DFT results

Lu2Si2O7 (P21/c), electrons; r2SCAN with spin–orbit coupling; Seebeck coefficient at 900 K (doping 1e+18 per cm³): -541 μV/K; Seebeck coefficient at 900 K (doping 1e+19 per cm³): -344 μV/K; Seebeck coefficient at 900 K (doping 1e+20 per cm³): -162 μV/K
MgCrO₃ (Cmcm); SevenNet-0 (machine-learned potential); shear modulus (Hill average): 21.17 GPa; Young's modulus (Hill average): 59.09 GPa; Poisson's ratio (Hill average): 0.396; longitudinal speed of sound in a polycrystal: 6.553 km/s; transverse speed of sound in a polycrystal: 2.720 km/s; elastic Debye temperature: 376.3 K